Computed values

NbNi3Pd2 [Cmmm] by r2SCAN → shear modulus 83.2 GPa, Young's modulus 221 GPa, Poisson ratio 0.32, density 10.2 g/cm³, hydrostatic bulk modulus 210 GPa, universal anisotropy index 0.53
Al1 Ca4 In2 [R-3m] by r2SCAN → permittivity at 633 nm (ε1) -6.1, permittivity at 633 nm (ε2) 17
Os1 Th2 Zn1 [P21/m] by r2SCAN → electrons per atom (filled shells, Th 6d) 3.0, band centre from the Fermi level (filled shells, Th 6d) -2.19 eV, electrons per atom (filled shells, Th 5f) 0.5, band centre from the Fermi level (filled shells, Th 5f) -1.68 eV, electrons per atom (filled shells, Os 5d) 7.0, band centre from the Fermi level (filled shells, Os 5d) -2.30 eV
LiAlSiO4·H2O [Pna21] by r2SCAN → distance to the next valence band 0.00 eV
BiScO3/K0.5Ag0.5TaO3, strained to K0.5Ag0.5TaO3 (001) by a dielectric-dependent hybrid + spin-orbit coupling → hole barrier from the first layer into the second 0.702 eV, computed first layer's gap 3.58 eV, computed second layer's gap 3.58 eV
Ag3 Cl6 Pu1 [R-3] by r2SCAN+U → net magnetic moment 0.50 μB/atom
Mn2NiRh5 [Pbam] by r2SCAN → volume 13.3 Å³/atom
K3LiSi4 [Pnma] by r2SCAN → density 1.65 g/cm³, energy above competing phases 17 meV/atom, cohesive energy 3.01 eV/atom